DFT results

At the r²SCAN level, tetragonal GaZr (I41/amd, No. 141) shows a heat capacity at constant volume (50 K) of 12.0 J/(mol K), a heat capacity at constant volume (100 K) of 31.4 J/(mol K), a heat capacity at constant volume (200 K) of 44.0 J/(mol K), a heat capacity at constant volume (298 K) of 47.0 J/(mol K), a heat capacity at constant volume (600 K) of 49.2 J/(mol K) and a heat capacity at constant volume (1000 K) of 49.6 J/(mol K).

According to r2SCAN+U+rVV10, α-O4TeV (P21/c, No. 14) has a heat capacity at constant volume (50 K) of 18.6 J/(mol K), a heat capacity at constant volume (100 K) of 46.8 J/(mol K), a heat capacity at constant volume (200 K) of 87.0 J/(mol K), a heat capacity at constant volume (298 K) of 109.8 J/(mol K), a heat capacity at constant volume (600 K) of 136.2 J/(mol K) and a heat capacity at constant volume (1000 K) of 144.6 J/(mol K).

At the r²SCAN level, MgCu2-type Al2Sr shows a heat capacity at constant volume (50 K) of 18.3 J/(mol K), a heat capacity at constant volume (100 K) of 47.1 J/(mol K), a heat capacity at constant volume (200 K) of 66.0 J/(mol K), a heat capacity at constant volume (298 K) of 70.5 J/(mol K), a heat capacity at constant volume (600 K) of 73.8 J/(mol K) and a heat capacity at constant volume (1000 K) of 74.4 J/(mol K).

At the r2SCAN+U level, triclinic CoO8V3 (P1, No. 1) shows a heat capacity at constant volume (50 K) of 23 J/(mol K), a heat capacity at constant volume (100 K) of 82 J/(mol K), a heat capacity at constant volume (200 K) of 172 J/(mol K), a heat capacity at constant volume (298 K) of 220 J/(mol K), a heat capacity at constant volume (600 K) of 272 J/(mol K) and a heat capacity at constant volume (1000 K) of 289 J/(mol K).